Calculations on Ca15Ge8SiO32 (P1) with r²SCAN yield a conventional cell volume (Z = 1) of 805.3 Å³. With PBE+U, we obtain for Ba3CoGaO6 (R-3c) a conventional cell volume (hexagonal axes) of 973.5 Å³ and a number of formula units Z of 6. With HSEsol, we obtain for Ba4Ga6O13 (Iba2) a conventional cell volume of 1388 Å³ and a number of atoms in the cell of 92. With PBEsol, we obtain for LiVO3 (R-3) a conventional cell volume (hexagonal axes) of 288.3 Å³ and a number of atoms in the cell of 30. Calculations on Hf3ZrO8 (P1) with r²SCAN yield a conventional cell volume (12 atoms) of 139.2 Å³. Calculations on HfZrSiGeO8 (I-4m2) with PBE+rVV10L yield a conventional cell volume of 274.3 Å³ and a number of formula units Z of 2. With rVV10, we obtain for SrBi2O4 (C2/m) a conventional cell volume of 517.9 Å³ and a number of formula units Z of 4. With HSE06, we obtain for AgCu2PTe4 (I-42m) a conventional cell volume (16 atoms) of 436.5 Å³.